Calculated properties

We ran r²SCAN on Cr₄GaMo [F4̄3m] and found that its magnetic moment is 0.00 μB per formula unit.
We ran r²SCAN+rVV10 on KLa₂Ni₄Th₂ [Immm] and found that its magnetic moment is 0.00 μB per formula unit.
When AsBrV [P3m1] is calculated with LDA (VWN), the magnetic moment is 0.00 μB per formula unit.
We ran r²SCAN+rVV10 on Mn2IrCu [C2/m] and found that its magnetic moment is 0.00 μB per formula unit.
We ran r²SCAN+U+rVV10 on Cl₄FeRb [Pnma] and found that its magnetic moment is 0.00 μB per formula unit.
When Hf2N2Se [P63/mmc] is calculated with HSE06, the magnetic moment is 0.00 μB per formula unit.
When F₆PdRa [R3̄] is calculated with r²SCAN, the magnetic moment is 0.00 μB per formula unit.
When Fe5Ir [Cmmm] is calculated with PBEsol, the magnetic moment is 12.87 μB per formula unit.
When Ge₂NiY₂ [C2/m] is calculated with r²SCAN, the magnetic moment is 0.61 μB per formula unit.
We ran r²SCAN+U on Br₆CaCeK [P3̄1c] and found that its magnetic moment is 1.00 μB per formula unit.
We ran r²SCAN on CoIn₄ [Im3̄m] and found that its magnetic moment is 1.35 μB per formula unit.
We ran r²SCAN on Fe₁₅Si₈Ti₅V₄ [F4̄3m] (remark: the magnetic order is undecided) and found that its magnetic moment is 5.86 μB per formula unit.
We ran LDA on FeLiS₂ [P3̄m1] (remark: another spin order may be lower) and found that its magnetic moment is 0.98 μB per formula unit.
When Cl₆MnPdTl₂ [C2] is calculated with r²SCAN+U, the magnetic moment is 0.00 μB per formula unit.
When Heusler GaMnRu₂ [Fm3̄m] is calculated with rMS-RPBEl (remark: not the ground state), the magnetic moment is 2.16 μB per formula unit.
When Magnéli phase O₇Ti₄ is calculated with r²SCAN, the magnetic moment is 0.00 μB per formula unit.